Calculated properties

| compound | functional | unit cell volume (Z = 4) [Å³] | volume per atom [Å³] |
|---|---|---|---|
| Th3P4-type La₃S₄ | optB88-vdW | 668.1 | 23.86 |